Simulation summary

DFT (r2SCAN) gives orthorhombic In₂WN₂ (Pmm2, no. 25) a unit cell volume of 463.2 Å³, a number of atoms in the cell of 30 and a volume per atom of 15.44 Å³.

DFT (r2SCAN) gives hexagonal BaPtSe₃ (P6₃/mmc, no. 194) a volume of the conventional unit cell (10 atoms) of 270.0 Å³ and a volume per atom of 27.00 Å³.

SevenNet-0 (machine-learned potential) predicts that InPO2S2 (P1) has a unit-cell volume (Z = 1) of 134.4 Å³.

DFT (r2SCAN) gives monoclinic Rb₂YScSe₄ (P2/m, no. 10) a cell volume V (8 atoms) of 233.5 Å³ and a volume per atom of 29.18 Å³.

DFT (r2SCAN) gives rhombohedral Pt₂O₃ (R-3m, no. 166) a unit-cell volume (hexagonal axes, 30 atoms) of 378.6 Å³.

r2SCAN+rVV10 predicts that monoclinic KBN₂H₆ (P2₁, no. 4) has a unit cell volume of 182.6 Å³ and a number of formula units Z of 2.

DFT (PBE) predicts that cubic In₄Sb₃N (P-43m, no. 215) has a volume of the conventional unit cell (Z = 1) of 241.1 Å³.

DFT (PBEsol) predicts that rutile TaO₂ has a volume of the conventional unit cell of 69.87 Å³ and a number of formula units Z of 2.

DFT (r2SCAN) predicts that orthorhombic YNb₃O₆ (Immm, no. 71) has a volume of the conventional unit cell (40 atoms) of 492.4 Å³ and a volume per atom of 12.31 Å³.

DFT (r2SCAN) predicts that monoclinic Sc₆Se₅S (C2/m, no. 12) has a unit-cell volume of 482.2 Å³ and a number of atoms in the cell of 24.

HISS gives orthorhombic YPt₂Ag₃ (Imm2, no. 44) a conventional cell volume (12 atoms) of 223.3 Å³ and a volume per atom of 18.61 Å³.

DFT (PBEsol) predicts that rhombohedral Lu₂C₃N₆ (R32, no. 155) has a unit-cell volume (hexagonal axes, 33 atoms) of 495.4 Å³.

DFT (r2SCAN) gives orthorhombic BiReO₄ (Cmcm, no. 63) a volume of the conventional unit cell of 318.7 Å³, a number of atoms in the cell of 24 and a volume per atom of 13.28 Å³.

DFT (PBEsol) predicts that simple cubic Sn has a unit cell volume of 27.92 Å³, a number of atoms in the cell of 1 and a volume per atom of 27.92 Å³.

DFT (r2SCAN) gives Fe11Co3Ir2 (P4/mmm) a volume of the unit cell of 193.0 Å³ and a number of atoms in the cell of 16.

r2SCAN+rVV10 predicts that rhombohedral In₂Se₃ (R-3, no. 148) has a unit cell volume (hexagonal axes) of 781.5 Å³ and a number of formula units Z of 6.

DFT (PBEsol) predicts that tetragonal Mg₂HfPb (P4/mmm, no. 123) has a unit-cell volume (Z = 1) of 85.66 Å³.

r2SCAN+rVV10 gives cubic In₁₆As₁₅P (I-43m, no. 217) a unit cell volume of 1788 Å³ and a number of formula units Z of 2.

DFT (PBEsol) predicts that rhombohedral Hg₄ZnSe₂Te₃ (R3m, no. 160) has a unit cell volume (hexagonal axes, 30 atoms) of 929.5 Å³ and a volume per atom of 30.98 Å³.

DFT (r2SCAN) gives KEuVO4 (Cmcm) a unit cell volume of 449.1 Å³ and a number of atoms in the cell of 28.

DFT (PBEsol) predicts that monoclinic Hf₃VN (C2/m, no. 12) has a volume of the unit cell (20 atoms) of 332.6 Å³ and a volume per atom of 16.63 Å³.

DFT (r2SCAN) gives triclinic NaNd(SeO₄)₂ (P-1, no. 2) a cell volume (Z = 2) of 337.0 Å³.

DFT (r2SCAN) gives tetragonal ZnY₂GeN₄ (I-42m, no. 121) a volume of the conventional unit cell (Z = 2) of 236.1 Å³.

vdW-DF2 gives Sn3Si6C (Imm2) a cell volume V (20 atoms) of 487.0 Å³.

r2SCAN+rVV10 predicts that monoclinic Rb₂SrCaCl₆ (P2₁/c, no. 14) has a cell volume of 619.8 Å³ and a number of atoms in the cell of 20.

revTPSS gives BaYPd2P2 (P-3m1) a volume of the conventional unit cell (6 atoms) of 126.6 Å³.

DFT-LDA predicts that WSnS2Se2 (P-3m1) has a unit-cell volume (Z = 1) of 122.8 Å³.

r2SCAN+U gives Sr2Fe2O5 (Fmmm) a cell volume (72 atoms) of 985.7 Å³ and a volume per atom of 13.69 Å³.

r2SCAN+rVV10 predicts that orthorhombic NaLiAg₂Cl₄ (Pmn2₁, no. 31) has a conventional cell volume (16 atoms) of 324.0 Å³ and a volume per atom of 20.25 Å³.

DFT (PBEsol) gives orthorhombic Cu₂SnSe₂Te (Imm2, no. 44) a volume of the unit cell (Z = 2) of 292.0 Å³.

PET-OMat-S (machine-learned potential) predicts that tetragonal YNiP₂ (I-4m2, no. 119) has a unit-cell volume (8 atoms) of 133.6 Å³ and a volume per atom of 16.69 Å³.

vdW-DF2 predicts that Sn3PbSe4 (Pm-3m) has a volume of the conventional unit cell of 260.2 Å³, a number of formula units Z of 1 and a volume per atom of 32.52 Å³.